DFT (r2SCAN) run on CrNiRhPt [Pmmm] finished: elastic constant (C11) = 317 GPa, elastic constant (C12) = 152 GPa, elastic constant (C13) = 166 GPa, elastic constant (C22) = 323 GPa, elastic constant (C23) = 148 GPa, elastic constant (C33) = 335 GPa
DFT (r2SCAN) run on NdCuSb2 [P4/nmm] finished: elastic constant (C11) = 130 GPa, elastic constant (C12) = 49.6 GPa, elastic constant (C13) = 57.6 GPa, elastic constant (C33) = 85.5 GPa, elastic constant (C44) = 28.3 GPa, elastic constant (C66) = 51.9 GPa
DFT (r2SCAN) run on Ti-Cu-Zn compound TiCu3Zn9 [C2/m, No. 12] finished: elastic constant (C11) = 163 GPa, elastic constant (C12) = 70.6 GPa, elastic constant (C13) = 77.4 GPa, elastic constant (C22) = 182 GPa, elastic constant (C23) = 94.7 GPa, elastic constant (C33) = 173 GPa
r²SCAN+rVV10 run on yttrium copper telluride YCu2Te3 [C2/m, No. 12] finished: elastic constant (C46) = 3.2 GPa
r²SCAN+U run on gallium aluminum vanadium oxide Ga2AlVO6 [C2/c, No. 15] finished: elastic constant (C46) = 17.4 GPa
DFT (r2SCAN) run on lanthanum gallium silicide LaGaSi [Pmma, No. 51] finished: elastic constant (C44) = 65.6 GPa, elastic constant (C55) = 59.7 GPa, elastic constant (C66) = 60.3 GPa
DFT (r2SCAN) run on barium scandium oxide BaSc2O4 [C2/c, No. 15] finished: elastic constant (C44) = 36.8 GPa, elastic constant (C55) = 62.0 GPa, elastic constant (C66) = 84.3 GPa, elastic constant (C15) = -4.8 GPa, elastic constant (C25) = -4.1 GPa, elastic constant (C35) = -1.4 GPa
r²SCAN+rVV10 run on SnGe2F8 [C2/m, No. 12] (remark: elastically unstable) finished: elastic constant (C44) = 0.2 GPa, elastic constant (C55) = 12.0 GPa, elastic constant (C66) = 0.2 GPa, elastic constant (C15) = 1.4 GPa, elastic constant (C25) = 5.9 GPa, elastic constant (C35) = 1.1 GPa
r²SCAN+rVV10 run on C6H8Cl2N2Pd [P2/c, No. 13] finished: elastic constant (C46) = -0.1 GPa
DFT (r2SCAN) run on PdAu6Al2 [C2/m] finished: elastic constant (C44) = 36.1 GPa, elastic constant (C55) = 28.8 GPa, elastic constant (C66) = 44.4 GPa, elastic constant (C15) = 6.1 GPa, elastic constant (C25) = 1.4 GPa, elastic constant (C35) = 3.9 GPa
r²SCAN+U run on FeP2O7 [P2_1, No. 4] finished: elastic constant (C46) = -5.6 GPa
r²SCAN+rVV10 run on barium rhodium antimonide BaRhSb2 [Cmcm, No. 63] finished: elastic constant (C44) = 26.2 GPa, elastic constant (C55) = 29.8 GPa, elastic constant (C66) = 34.3 GPa